Computed values

Compound  Space group  Theory  Result
Y2UN3  Immm  r2SCAN  unit cell volume (Z = 2) 176.0 Å³
PuRu2  Fd-3m  PBEsol  cell volume 404.4 Å³; number of atoms in the cell 24